DFT results

r²SCAN predicts that orthorhombic Ag3VO4 (silver vanadium oxide) (No. 44) has a unit-cell volume of 231.1 Å³ and a number of formula units Z of 2.
vdW-DF2 gives V4NiPd (P2/m) a unit-cell volume of 84.08 Å³, a number of formula units Z of 1 and a volume per atom of 14.01 Å³.
r²SCAN+rVV10 predicts that trigonal Mg2Al2S5 (magnesium aluminum sulfide) (No. 164) has a unit-cell volume (9 atoms) of 178.7 Å³.
HSE06 predicts that CdGaSbTe (Pmn21) has a unit-cell volume of 255.2 Å³, a number of atoms in the cell of 8 and a volume per atom of 31.90 Å³.
HISS gives Au8Li (I4/mmm) a unit-cell volume (Z = 2) of 306.8 Å³ and a volume per atom of 17.05 Å³.
r²SCAN+U gives tetragonal Ag4MoO5 (silver molybdenum oxide) (No. 82) a unit-cell volume of 333.8 Å³ and a number of formula units Z of 2.
r²SCAN predicts that CsMg3ZnPAs2 (Pmm2) has a unit-cell volume of 202.3 Å³ and a number of formula units Z of 1.
r²SCAN+SOC predicts that trigonal Cd3Hg2ZnS6 (cadmium mercury zinc sulfide) (No. 156) has a unit-cell volume (Z = 1) of 294.2 Å³.
vdW-DF3-opt2 predicts that demicheleite-(I) (BiSI) has a unit-cell volume of 365.2 Å³ and a number of formula units Z of 4.
HSE06 gives rock-salt PbS a unit-cell volume of 212.7 Å³, a number of atoms in the cell of 8 and a volume per atom of 26.58 Å³.
r²SCAN+rVV10 gives NbRuWTe6 (Pmn21) a unit-cell volume of 931.7 Å³, a number of atoms in the cell of 36 and a volume per atom of 25.88 Å³.
r²SCAN predicts that Ra2OsO6 (P-3m1) has a unit-cell volume of 137.4 Å³ and a number of formula units Z of 1.
r²SCAN+rVV10 predicts that tetragonal Ca2Bi intermetallic (No. 139) has a unit-cell volume (Z = 4) of 391.2 Å³.
r²SCAN+rVV10 gives Ca4Bi9CdSbO30 (P312) a unit-cell volume (Z = 1) of 641.7 Å³.
r²SCAN predicts that Ca3In2Si3O12 (Ia-3d) has a unit-cell volume of 1875 Å³ and a number of atoms in the cell of 160.
r²SCAN gives monoclinic Al3InAs2Sb2 (No. 6) a unit-cell volume of 218.6 Å³ and a number of formula units Z of 1.
MACE-MPA-0+D3(BJ) (machine-learned potential) predicts that In3GaSe2S2 (R3m) has a unit-cell volume (hexagonal axes, 24 atoms) of 653.4 Å³ and a volume per atom of 27.22 Å³.
PBEsol predicts that monoclinic AgNaTiO3 (silver sodium titanium oxide) (No. 15) has a unit-cell volume of 316.3 Å³ and a number of formula units Z of 4.
PBEsol predicts that tetragonal CuMnSb (copper manganese antimonide) (No. 129) has a unit-cell volume (6 atoms) of 99.03 Å³.
LDA gives orthorhombic InAgTeS (No. 24) a unit-cell volume (Z = 4) of 439.5 Å³ and a volume per atom of 27.47 Å³.
PBE gives rhombohedral CrNbC2 (chromium niobium carbide) (No. 166) a unit-cell volume (hexagonal axes) of 120.6 Å³ and a number of atoms in the cell of 12.
vdW-DF-cx gives tetragonal NiCaPN (No. 129) a unit-cell volume of 106.6 Å³ and a number of atoms in the cell of 8.
PET-OMat-S (machine-learned potential) predicts that trigonal Au6GeBi2 (No. 164) (remark: doubtful: it relaxed to a cell whose proportions differ from the given one's by over 8%) has a unit-cell volume (Z = 1) of 191.0 Å³.
PBE+U predicts that orthorhombic CsGdMnSe3 (cesium gadolinium manganese selenide) (No. 63) has a unit-cell volume of 773.0 Å³ and a number of formula units Z of 4.